Simulation summary

formula, symmetry, functional, unit cell volume [Å³], number of formula units Z
trigonal InAlSbAs, P3m1, PBE, 119.2, 1